With r2SCAN+rVV10, we obtain for BaErCuSe3 (Cmcm, #63) (remark: 4f levels left out) a band gap pressure coefficient of -24.1 meV/GPa, a theoretical change in band gap per unit volumetric strain of 1.32 eV, a theoretical change in the smallest direct energy gap per unit volumetric strain of 0.17 eV and a bulk modulus −V(∂P/∂V) of 54.7 GPa.

Calculations on K2H7P3O9 (P-1) with DFT (r2SCAN) yield a band gap pressure coefficient of 142 meV/GPa, a theoretical change in band gap per unit volumetric strain of -2.44 eV, a theoretical change in the smallest direct energy gap per unit volumetric strain of -2.37 eV and a bulk modulus −V(∂P/∂V) of 17.1 GPa.

Calculations on C6H8Cl2N2Pd (P2/c, #13) with r2SCAN+rVV10 yield a band gap pressure coefficient of -93.5 meV/GPa, a theoretical change in band gap per unit volumetric strain of 1.52 eV, a theoretical change in the smallest direct energy gap per unit volumetric strain of 1.43 eV and a bulk modulus −V(∂P/∂V) of 16.3 GPa.

With DFT (r2SCAN), we obtain for CaSc2TiO6 (R3, #146) a band gap pressure coefficient of 12.4 meV/GPa, a theoretical change in band gap per unit volumetric strain of -2.11 eV, a theoretical change in the smallest direct energy gap per unit volumetric strain of -2.31 eV and a bulk modulus −V(∂P/∂V) of 170 GPa.

Calculations on Ge19P4Br4 clathrate with DFT (r2SCAN) yield a band gap pressure coefficient of 60.3 meV/GPa, a theoretical change in band gap per unit volumetric strain of -4.58 eV, a theoretical change in the smallest direct energy gap per unit volumetric strain of -4.68 eV and a bulk modulus −V(∂P/∂V) of 75.9 GPa.

Calculations on C7H17Br2MnNO4 (P21) with r2SCAN+rVV10 yield a band gap pressure coefficient of -102 meV/GPa, a theoretical change in band gap per unit volumetric strain of 1.50 eV, a theoretical change in the smallest direct energy gap per unit volumetric strain of 1.45 eV, a slope of ln(magnetic moment) vs. ln(volume) of 0.01 and a bulk modulus −V(∂P/∂V) of 14.7 GPa.

Calculations on K2OsNCl5 (Pnma, #62) with DFT (r2SCAN) yield a band gap pressure coefficient of -72.3 meV/GPa, a theoretical change in band gap per unit volumetric strain of 1.07 eV, a theoretical change in the smallest direct energy gap per unit volumetric strain of 1.07 eV and a bulk modulus −V(∂P/∂V) of 14.8 GPa.

With DFT (r2SCAN), we obtain for PbO2 (C2/m) a band gap pressure coefficient of 39.0 meV/GPa, a theoretical change in band gap per unit volumetric strain of -1.59 eV, a theoretical change in the smallest direct energy gap per unit volumetric strain of 1.17 eV and a bulk modulus −V(∂P/∂V) of 40.7 GPa. In the lab, PbO2 (III) shows a bulk modulus of 223 GPa.

With r2SCAN+U, we obtain for MgAl4VO8 (R3m) a band gap pressure coefficient of 24.8 meV/GPa, a theoretical change in band gap per unit volumetric strain of -5.00 eV, a theoretical change in the smallest direct energy gap per unit volumetric strain of -5.41 eV, a slope of ln(magnetic moment) vs. ln(volume) of 0.04 and a bulk modulus −V(∂P/∂V) of 202 GPa.

Calculations on CrSO4 (Cmcm, #63) with r2SCAN+U yield a band gap pressure coefficient of -42.2 meV/GPa, a theoretical change in band gap per unit volumetric strain of 2.49 eV, a theoretical change in the smallest direct energy gap per unit volumetric strain of 2.49 eV, a slope of ln(magnetic moment) vs. ln(volume) of 0.08 and a bulk modulus −V(∂P/∂V) of 59.0 GPa.

With r2SCAN+rVV10, we obtain for BaGeP2 (I-42d) a band gap pressure coefficient of -30.8 meV/GPa, a theoretical change in band gap per unit volumetric strain of 1.51 eV, a theoretical change in the smallest direct energy gap per unit volumetric strain of 5.20 eV and a bulk modulus −V(∂P/∂V) of 49.0 GPa.

With DFT (r2SCAN), we obtain for Cs2NaRhH6 (P-3m1) a band gap pressure coefficient of 79.4 meV/GPa, a theoretical change in band gap per unit volumetric strain of -0.95 eV, a theoretical change in the smallest direct energy gap per unit volumetric strain of -0.94 eV and a bulk modulus −V(∂P/∂V) of 12.0 GPa.

Calculations on C12H26N6O8 (P-1, #2) with r2SCAN+rVV10 yield a band gap pressure coefficient of -56.8 meV/GPa, a theoretical change in band gap per unit volumetric strain of 1.02 eV, a theoretical change in the smallest direct energy gap per unit volumetric strain of 0.38 eV and a bulk modulus −V(∂P/∂V) of 18.0 GPa.

Calculations on Ca5Ga2Sb6 (Pbam, #55) with r2SCAN+rVV10 yield a band gap pressure coefficient of -7.9 meV/GPa, a theoretical change in band gap per unit volumetric strain of 0.35 eV, a theoretical change in the smallest direct energy gap per unit volumetric strain of 0.47 eV and a bulk modulus −V(∂P/∂V) of 43.7 GPa. Experimentally, it has a bulk modulus of 40.9 GPa (speed of sound).

Calculations on cubic CsClO4 with DFT (r2SCAN) yield a band gap pressure coefficient of 154 meV/GPa, a theoretical change in band gap per unit volumetric strain of -2.11 eV, a theoretical change in the smallest direct energy gap per unit volumetric strain of -2.12 eV and a bulk modulus −V(∂P/∂V) of 13.6 GPa. As measured, CsClO4 (Pnma) has a bulk modulus of 15 GPa.

Calculations on C10H11BrO (P21) with r2SCAN+rVV10 yield a band gap pressure coefficient of -136 meV/GPa, a theoretical change in band gap per unit volumetric strain of 1.48 eV, a theoretical change in the smallest direct energy gap per unit volumetric strain of 1.31 eV and a bulk modulus −V(∂P/∂V) of 10.9 GPa.

With r2SCAN+U, we obtain for Co2O(PO4) (C2/c, #15) a band gap pressure coefficient of -5.0 meV/GPa, a theoretical change in band gap per unit volumetric strain of 0.76 eV, a theoretical change in the smallest direct energy gap per unit volumetric strain of 0.76 eV, a slope of ln(magnetic moment) vs. ln(volume) of 0.06 and a bulk modulus −V(∂P/∂V) of 153 GPa.

Calculations on GeH3Cl (Cmc21, #36) with r2SCAN+rVV10 yield a band gap pressure coefficient of -93.1 meV/GPa, a theoretical change in band gap per unit volumetric strain of 0.82 eV, a theoretical change in the smallest direct energy gap per unit volumetric strain of 0.77 eV and a bulk modulus −V(∂P/∂V) of 8.8 GPa.

With DFT (r2SCAN), we obtain for Cu3Ta7O19 (P63/m, #176) a band gap pressure coefficient of 11.6 meV/GPa, a theoretical change in band gap per unit volumetric strain of -2.49 eV, a theoretical change in the smallest direct energy gap per unit volumetric strain of -2.86 eV and a bulk modulus −V(∂P/∂V) of 215 GPa.

Calculations on C12H8CdN8S2 (P-1) with r2SCAN+rVV10 yield a band gap pressure coefficient of -57.5 meV/GPa, a theoretical change in band gap per unit volumetric strain of 0.81 eV, a theoretical change in the smallest direct energy gap per unit volumetric strain of 0.92 eV and a bulk modulus −V(∂P/∂V) of 14.0 GPa.

With r2SCAN+rVV10, we obtain for Cu2BeSiTe4 (I-42m, #121) a band gap pressure coefficient of 22.2 meV/GPa, a theoretical change in band gap per unit volumetric strain of -1.38 eV, a theoretical change in the smallest direct energy gap per unit volumetric strain of -1.89 eV and a bulk modulus −V(∂P/∂V) of 62.1 GPa.

Calculations on In2TeSe2 (C2/m, #12) with r2SCAN+rVV10 yield a band gap pressure coefficient of -14.2 meV/GPa, a theoretical change in band gap per unit volumetric strain of 0.28 eV, a theoretical change in the smallest direct energy gap per unit volumetric strain of -0.10 eV and a bulk modulus −V(∂P/∂V) of 19.5 GPa.

With DFT (r2SCAN), we obtain for Cd2Ge2AsP3 (C2, #5) a band gap pressure coefficient of 91.1 meV/GPa, a theoretical change in band gap per unit volumetric strain of -6.42 eV, a theoretical change in the smallest direct energy gap per unit volumetric strain of -6.42 eV and a bulk modulus −V(∂P/∂V) of 70.5 GPa.

With r2SCAN+rVV10, we obtain for Zn3InAlSe6 (R3, #146) a band gap pressure coefficient of 53.8 meV/GPa, a theoretical change in band gap per unit volumetric strain of -2.54 eV, a theoretical change in the smallest direct energy gap per unit volumetric strain of -2.54 eV and a bulk modulus −V(∂P/∂V) of 47.2 GPa.

With DFT (r2SCAN), we obtain for PbCdO3 (Pnma) a band gap pressure coefficient of 24.9 meV/GPa, a theoretical change in band gap per unit volumetric strain of -3.60 eV, a theoretical change in the smallest direct energy gap per unit volumetric strain of -3.72 eV and a bulk modulus −V(∂P/∂V) of 144 GPa.

Calculations on SrPd2F8 (C2/m, #12) with DFT (r2SCAN) yield a band gap pressure coefficient of -23.3 meV/GPa, a theoretical change in band gap per unit volumetric strain of 0.55 eV, a slope of ln(magnetic moment) vs. ln(volume) of 0.29 and a bulk modulus −V(∂P/∂V) of 23.6 GPa.

With r2SCAN+rVV10, we obtain for ZnBeTe2 (P3m1, #156) a band gap pressure coefficient of -26.0 meV/GPa, a theoretical change in band gap per unit volumetric strain of 1.44 eV, a theoretical change in the smallest direct energy gap per unit volumetric strain of -2.21 eV and a bulk modulus −V(∂P/∂V) of 55.5 GPa.

With DFT (r2SCAN), we obtain for SrB4Se7 (Pmn21, #31) a band gap pressure coefficient of -9.8 meV/GPa, a theoretical change in band gap per unit volumetric strain of 0.54 eV, a theoretical change in the smallest direct energy gap per unit volumetric strain of 2.70 eV and a bulk modulus −V(∂P/∂V) of 55.2 GPa.

With DFT (r2SCAN), we obtain for BaNb3O7N (Cm, #8) a band gap pressure coefficient of 8.4 meV/GPa, a theoretical change in band gap per unit volumetric strain of -0.97 eV, a theoretical change in the smallest direct energy gap per unit volumetric strain of -0.97 eV and a bulk modulus −V(∂P/∂V) of 116 GPa.

Calculations on Cu(O2)F3 (P2/m, #10) with r2SCAN+rVV10 yield a band gap pressure coefficient of 22.5 meV/GPa, a theoretical change in band gap per unit volumetric strain of -0.56 eV, a theoretical change in the smallest direct energy gap per unit volumetric strain of -0.65 eV, a slope of ln(magnetic moment) vs. ln(volume) of 0.14 and a bulk modulus −V(∂P/∂V) of 24.9 GPa.

Calculations on ZnCoCr4O8 (F-43m, #216) with r2SCAN+U yield a band gap pressure coefficient of 2.4 meV/GPa, a theoretical change in band gap per unit volumetric strain of -0.48 eV, a theoretical change in the smallest direct energy gap per unit volumetric strain of -0.48 eV, a slope of ln(magnetic moment) vs. ln(volume) of 0.21 and a bulk modulus −V(∂P/∂V) of 198 GPa.

With DFT (r2SCAN), we obtain for CuPtRhS4 (Imma, #74) a band gap pressure coefficient of 1.1 meV/GPa, a theoretical change in band gap per unit volumetric strain of -0.12 eV and a bulk modulus −V(∂P/∂V) of 116 GPa.